Simulation summary

1. HfCu2Ba2Se3S2 [C2/m, #12]: r2SCAN meta-GGA E_f -1.57 eV/atom
2. PdCa2Ge2 [C2/m, #12]: r2SCAN meta-GGA σ_abs/V for a small spherical nanoparticle in water at λ = 400–700 nm 16 μm²/μm³, σ_abs/V for a small spherical nanoparticle in water at λ = 700–1350 nm 9.6 μm²/μm³
3. Pb3La6O2 [I4/mmm, #139]: DFT-LDA average volume per atom 28.1 Å³ per atom
4. Y2HfGe2 [P4/mbm]: r2SCAN meta-GGA mean Y Bader volume 16.3 Å^3, mean Hf Bader volume 23.9 Å^3, mean Ge Bader volume 28.4 Å^3
5. MgCu2SiTe3S [Cm, #8], vacancy on the tellurium sublattice (VTe), 2a position with (x, y, z) = (0.63, 0, 0.2): r2SCAN+rVV10 with HSE06 band edges (remark: further charges may be stable) 0–0 transition energy for electron capture starting from charge state +2 1.47 eV, E_rel (e⁻ capture at q = +2) 0.54 eV, mean phonon energy of the q → q − 1 electron-capture transition with q = +2 13 meV, lower bound on the HR factor for electron capture at charge +2 40.1, classical activation energy for non-radiative electron capture by a centre of charge +2 0.40 eV, peak emission energy E_em for electron capture at charge +2 (if radiative) 0.93 eV
6. SnThTl2S4 [P2/m, #10]: r2SCAN+rVV10 shifted to the HSE06 gap computed energy difference ΔE (absorption onset minus band gap) 0.51 eV, direct absorption onset at α = 10 μm⁻¹ 2.53 eV, coefficient of direct absorption for 589 nm light 5.1 per μm, photovoltaic efficiency limit of a 0.5 μm film from direct optical transitions 18.3 %
7. VHfBa2O6 [I4/mmm, #139]: r2SCAN+U compression modulus 170 GPa
8. antiperovskite AlLa3C, (111) facet, half a plane of C termination above La3Al: r2SCAN meta-GGA direction-averaged surface stress (tensile positive) 1.5 N/m
9. NbTaZnN4 [Imma, #74]: mBEEF m_e* 0.18 m0
10. CeBaO3 [R-3, #148]: r2SCAN meta-GGA calculated density 5.83 g/cm3, E_hull (compound itself excluded from the hull) 69 meV per atom, E_coh per atom 6.27 eV/atom [lab value: CeBaO3 (perovskite type, Pnma): density = 6.355 g/cm³ (X-ray cell volume)]
11. TaNb2Se5 [P63/mmc]: r2SCAN+rVV10 calculated density 7.49 g/cm3, E_hull (compound itself excluded from the hull) 96 meV per atom, E_coh per atom 5.34 eV/atom, density of states at the Fermi level 0.17 per eV per atom
12. Pb2GeBr6 [P-31m, #162]: r2SCAN+rVV10 shifted to the HSE06 gap direct absorption onset at α = 1 μm⁻¹ 3.43 eV, computed energy difference ΔE (absorption onset minus band gap) 0.47 eV, direct absorption onset at α = 10 μm⁻¹ 4.03 eV, coefficient of direct absorption for 589 nm light 0.00 per μm, photovoltaic efficiency limit of a 0.5 μm film from direct optical transitions 2.2 %